## LiWF6 (space group Fm-3m), Na substituting for Li, 1 in 4
r2SCAN results
mean distance from the doped site to its 6 nearest neighbours: 2.201 Å